Computed values

With r²SCAN+rVV10, we obtain for TlAg2SbCl6 in R-3 a magnitude of e²qQ/h at the Sb site of 0.175 MHz, a highest Sb NQR frequency of 0.053 MHz, a zz component of the Cl electric-field-gradient tensor in its principal axis system of 11.2 ×10²¹ V/m², a ηQ(Cl) of 0.12, a magnitude of e²qQ/h at the Cl site of 22.2 MHz and a highest Cl NQR frequency of 11.1 MHz.
Calculations on tetragonal potassium manganese trifluoride (KMnF3) in I4/mcm with r²SCAN+U yield a magnitude of e²qQ/h at the Mn site of 1.88 MHz and a highest Mn NQR frequency of 0.565 MHz.
Calculations on trigonal BiAuCu in P-3m1 with r²SCAN+rVV10 yield a magnitude of e²qQ/h at the Bi site of 102 MHz and a highest Bi NQR frequency of 17.0 MHz.
With r²SCAN, we obtain for orthorhombic AlMoB4 in Immm a magnitude of e²qQ/h at the Al site of 3.37 MHz, a highest Al NQR frequency of 0.982 MHz, a zz component of the B electric-field-gradient tensor in its principal axis system of 0.97 ×10²¹ V/m², a ηQ(B) of 0.47, a magnitude of e²qQ/h at the B site of 0.957 MHz and a highest B NQR frequency of 0.496 MHz.